Task: estimate the r2SCAN+U+rVV10 result for monoclinic CsK2MnCl8 (cesium potassium manganese chloride) [P2/m, No. 10].
Answer: states at the Fermi level 0.045 per eV per atom

Q: What does r2SCAN give for tetragonal V2CoB2 (vanadium cobalt boride) [P4/mbm, No. 127]?
A: The states at the Fermi level is 0.36 per eV per atom.

Task: estimate the r2SCAN result for Co5Ga3Sn2 [Cmcm].
Answer: states at the Fermi level 0.58 per eV per atom

Q: What does r2SCAN give for Y3Ir2PtSn3 [P-62m]?
A: The states at the Fermi level is 0.44 per eV per atom.